DFT results

Formula & Symmetry & System & Method & Remark & Result & experiment \\
\hline
AcTe2S & Cmcm & neutral S vacancy, S-rich & DFT (r2SCAN) & - & formation energy 4.40 eV & - \\
Hg1 Se1 Te1 Zn1 & Pmm2, No. 25 & - & DFT-PBEsol & without LO-TO splitting & highest zone-center phonon frequency 185 cm⁻¹ & - \\
Al1 Co1 Pt2 & I4/mmm, No. 139 & - & DFT (r2SCAN) & metallic, and in good metals electrons carry most of the heat & bulk over shear modulus 2.24; longitudinal sound speed 4.90 km/s; transverse sound speed 2.59 km/s; mean sound speed 2.90 km/s; Debye temperature 360 K; minimum lattice thermal conductivity 0.98 W/(m K) & - \\
cubic CoAl(110)/rhombohedral NaInSe$_{2}$(01$\bar{1}$2) stack, coincidence cell 3 & - & - & r²SCAN+rVV10 & this method failed a lab check: work of separation & work of separation 1.32 J/m² & - \\
Au1 Cu2 Pd1 Pt1 & Cm, No. 8 & - & DFT (r2SCAN) & - & volume 14.3 Å³ per atom & - \\
N2 Sc1 Zr1 & P4/mmm, No. 123 & - & hybrid DFT (HSE06) & - & volume 11.6 Å³ per atom & - \\
Cs1 O2 Pt1 & Cmcm, No. 63 & - & hybrid DFT (HSE06) & - & computed least direct gap 1.64 eV & - \\
CsCoRe2O8 & C2/m & - & r²SCAN+U & - & electron density of states mass 3.9 m_e; effective density of conduction states at 300 K 2e+20 per cm³; distance to the next conduction band of its spin 0.00 eV; distance to the conduction bottom of the other spin 0.05 eV; hole mass 4.6 m_e; hole density of states mass 3.4 m_e & - \\
O3-potassium chromium disulfide & - & - & r²SCAN + spin-orbit coupling & - & magnetic anisotropy constant -0.043 MJ/m³; magnetic anisotropy energy -0.022 meV per magnetic atom; spin magnetisation 0.43 T & - \\
Bi4 In1 Se7 & P$\bar{3}$m1, No. 164 & - & PBEsol + spin-orbit coupling & - & resistivity at 300 K 820.0 μΩ cm & - \\
KGaSb4 & Pnma & temperature: 600, carriers: electrons, doping: 19 & DFT (r2SCAN) & - & share of polar phonons in the pure crystal's scattering of electrons at 600 K 81 %; rate at which polar phonons scatter electrons in the pure crystal at 600 K 28.9 per ps; electrons' deformation potential 3.9 eV; electronic permittivity, as AMSET was given it 11.9 & - \\
Mg3NCl2I & Pm & - & DFT (r2SCAN) & - & lowest optical phonon at the zone centre (negative if imaginary) 63.02 cm⁻¹ & - \\
Au2 La1 Sr1 & P4/mmm, No. 123 & - & DFT (r2SCAN) & - & daylight through a 10 nm film 51 %; width of hyperbolic range 0.00 eV; mean interband ε2 from 800 to 2500 nm 26 & - \\
Pd5 Te1 Y1 & P4/mmm, No. 123 & - & DFT (r2SCAN) & - & elastic constant (C11) 160 GPa; elastic constant (C12) 105 GPa; elastic constant (C13) 118 GPa; elastic constant (C33) 150 GPa; elastic constant (C44) 54.0 GPa; elastic constant (C66) 43.6 GPa & - \\
Al$_{0.511}$In$_{0.489}$As & F$\bar{4}$3m, No. 216 & disordered solid solution & hybrid DFT (HSE06) & - & computed band gap 1.60 eV & - \\
chalcopyrite silver indium disulfide & - & - & HLE17 & - & computed band gap 1.46 eV & band gap = 1.9 eV (chalcopyrite, direct, at unspecified low temperature, electroreflectance) \\